* ScInO3 (Ibca): r2SCAN conventional cell volume (80 atoms) 1002 Å³, volume per atom 12.52 Å³
* Rb2ReI6 (Fm-3m): r²SCAN+rVV10 conventional cell volume (Z = 4) 1428 Å³
* rhombohedral RbYSSe (R3m, #160): PET-OMAD-S+D3(BJ) (machine-learned potential) conventional cell volume (hexagonal axes, Z = 3) 320.8 Å³, volume per atom 26.73 Å³
* cubic Pd-Pt-Sn compound Pd3PtSn8 (Pm-3m, #221): PET-MAD-S 1.6 (machine-learned potential) conventional cell volume 275.3 Å³, number of atoms in the cell 12
* orthorhombic FeAsO4 (Cmmm, #65): HSE06 conventional cell volume (Z = 2) 117.2 Å³, volume per atom 9.770 Å³
* orthorhombic francium cesium copper bromide Fr2Cs2CuBr3 (Cmmm, #65): r2SCAN conventional cell volume (16 atoms) 809.9 Å³
* rhombohedral Gd-Sm-Rh compound Gd2SmRh9 (R-3m, #166): PBE+U conventional cell volume (hexagonal axes) 639.0 Å³, number of atoms in the cell 36, volume per atom 17.75 Å³
* cubic aluminum rhodium nitride Al3RhN (Pm-3m, #221): LDA conventional cell volume 59.09 Å³, number of atoms in the cell 5